First-principles data

V3Te [Pm-3n], (111) surface, ending in half a plane of V over Te by r2SCAN meta-GGA => E_surf 1.98 J/m2
ScZrSe₃ [C2/m] by r2SCAN meta-GGA => real relative permittivity (n² − k²) at 633 nm 7.2, imaginary part of the dielectric function at 633 nm 2.6
K₂NaCr₃H₁₂ [Pmna] by r2SCAN meta-GGA => magnetic moment 0.00 μ_B/atom
La₂Ni₈P [Amm2] by r2SCAN meta-GGA => magnetic moment 0.00 μ_B/atom
ordered Cs₁.₅K₀.₅Se [P4̄m2] by PET-OMAD-S (machine-learned potential) => wavenumber of the lowest-lying optical phonon at the Brillouin zone centre (negative if imaginary) 42.92 1/cm
C₁₈H₈N₄O₂ [C2/m], P = 2 GPa by HSE06+D3(BJ) => wavenumber of the lowest-lying optical phonon at the Brillouin zone centre (negative if imaginary) 59.80 1/cm
SiSeS [Ima2] by r²SCAN+rVV10 => E above hull 15 meV atom⁻¹, cohesive energy of the solid 4.15 eV atom⁻¹, ρ_calc 2.93 g/cc; vs experiment: SiSeS (phase not stated): density 2.67 g/cm³ (orthorhombic, shock-synthesised, X-ray density)
Y2BiIrO8 [Cmmm] by r2SCAN meta-GGA => Pugh's ratio B/G 2.35, longitudinal elastic wave velocity (v_l) 5.91 km/s, transverse sound velocity 3.08 km/s, average acoustic velocity 3.44 km/s, θ_D 429 K, minimum lattice thermal conductivity κ_min 1.2 W m-1 K-1
Pb₅S₂I₆ [C2/m], using the r2SCAN-rVV10 relaxed structure by CAM-B3LYP => calculated minimum direct band gap 4.97 eV; vs experiment: optical gap 2.0 eV (single crystal, 298 K, approximate value, reflectance)
Sm₂AlS [Cmcm], (111) surface by r2SCAN meta-GGA => E_surf 0.86 J/m2
YScSn [I4/mmm] by r2SCAN meta-GGA => rigidity modulus 42.1 GPa, Young's modulus E 105 GPa, Poisson's ratio ν 0.24, ρ_calc 5.25 g/cc, bulk modulus 67.5 GPa, A_U 0.30
Sr₂CaPt₄Ge₃ [P4̄m2] by r2SCAN meta-GGA => first-neighbor distance r(Pt–Ge) 2.46 Å, first-neighbor distance r(Ca–Pt) 2.77 Å, first-neighbor distance r(Sr–Pt) 3.32 Å
Mn₃SiO₄F₂ [Pnma], (100) surface, terminated by 2 F, with MnO beneath by r²SCAN+U => outward relaxation of surface F atoms relative to the slab center -0.12 Å
Y₂ZnPd₃ [R3̄m] by r2SCAN meta-GGA => elastic modulus C33 206.7 GPa, elastic modulus C44 26.23 GPa, Poisson's ratio ν_H in the Hill approximation 0.336, speed of sound (longitudinal, polycrystalline) 4.528 km/s, polycrystalline transverse sound velocity 2.248 km/s, elastic Debye temperature θ_D 283.7 K
TiPdGe [Pnma] by r2SCAN meta-GGA => Pd quadrupolar coupling constant C_Q (absolute value) 6.55 MHz, highest ν_NQR(Pd) 1.92 MHz, V_zz(Ge) 3.34 ×10²¹ V/m², η_Q(Ge) 0.54, Ge quadrupolar coupling constant C_Q (absolute value) 15.8 MHz, highest ν_NQR(Ge) 2.57 MHz
TiRhCuAl [F-43m] by DFT (PBEsol) (remark: without LO-TO splitting) => maximum zone-center phonon frequency (no LO-TO splitting) 300 1/cm